First-principles data

wurtzite AlN (P63mc), vacancy of Al next to interstitial H; HSE06; (+/0) level relative to the valence band maximum 1.04 eV; donor ionization energy (+/0) 4.56 eV; acceptor ionization energy (0/-) 1.89 eV; (0/-) level's depth below the conduction band minimum 3.71 eV; (-/2-) level relative to the valence band maximum 2.30 eV; (-/2-) level's depth below the conduction band minimum 3.30 eV
SrAs₂O₆ (P-31m, #162), As monovacancy (V(As)); r2SCAN with HSE06 band edges; (-/2-) level relative to the valence band maximum 3.82 eV; (-/2-) level's depth below the conduction band minimum 1.77 eV; (2-/3-) level relative to the valence band maximum 3.93 eV; (2-/3-) level's depth below the conduction band minimum 1.66 eV; (4-/5-) level relative to the valence band maximum 5.43 eV; (4-/5-) level's depth below the conduction band minimum 0.17 eV
LaV₂O₆(IO₃) (Pbcm, #57), Ni at the vanadium position (Ni(V)), crystallographic site 4c, frac. coords. [0.47, 0.25, 0]; HSE06; (2-/3-) level relative to the valence band maximum 2.73 eV; (2-/3-) level's depth below the conduction band minimum 1.22 eV
chalcopyrite ZnSiAs₂ (I-42d, #122), Si monovacancy (V(Si)); HSE06 (remark: further charges may be stable); (2+/+) level relative to the valence band maximum 0.20 eV; (2+/+) level's depth below the conduction band minimum 1.57 eV; (+/0) level relative to the valence band maximum 0.43 eV; donor ionization energy (+/0) 1.34 eV; (0/3-) level relative to the valence band maximum 1.25 eV; (0/3-) level's depth below the conduction band minimum 0.51 eV
TbPO4 (I41/amd), Hf on Tb's site; r2SCAN with HSE06 band edges (remark: 4f levels left out); (+/0) level relative to the valence band maximum 5.91 eV; donor ionization energy (+/0) 1.97 eV; acceptor ionization energy (0/-) 7.40 eV; (0/-) level's depth below the conduction band minimum 0.48 eV
GaVO₄ (C2/m, #12), interstitial Ga (Gaᵢ); HSE06; (3+/2+) level relative to the valence band maximum 1.66 eV; (3+/2+) level's depth below the conduction band minimum 2.05 eV
Y2ZnO4 (C2/m), N on O's site, site 4i at 0.25 0 0.37; r2SCAN with HSE06 band edges; acceptor ionization energy (0/-) 1.73 eV; (0/-) level's depth below the conduction band minimum 2.90 eV
brannerite-type CdV2O6 (C2/m), In on Cd's site; r2SCAN with HSE06 band edges (remark: further charges may be stable); (+/0) level relative to the valence band maximum 2.92 eV; donor ionization energy (+/0) 0.77 eV
Zn4Se3S (R3m), N on Se's site, site 3a at 0 0 0.56; r2SCAN with HSE06 band edges; acceptor ionization energy (0/-) 0.11 eV; (0/-) level's depth below the conduction band minimum 2.36 eV
C₁₆H₁₇N₃O₄ (P-1, #2), H monovacancy (V(H)), site multiplicity 2, Wyckoff letter i, coordinates 0.19, 0.44, 0.7; r2SCAN+rVV10 with HSE06 band edges; acceptor ionization energy (0/-) 1.68 eV; (0/-) level's depth below the conduction band minimum 0.92 eV
wurtzite ZnO (P6₃mc, #186), N–H defect pair (N(O)–Hᵢ); r²SCAN; (+/0) level relative to the valence band maximum -0.18 eV
CdZnSe₂ (Cm, #8), Se monovacancy (V(Se)), Wyckoff position 2a (0.93, 0, 0.32); r2SCAN+rVV10 with HSE06 band edges (remark: further charges may be stable); (2+/0) level relative to the valence band maximum 1.09 eV; (2+/0) level's depth below the conduction band minimum 0.76 eV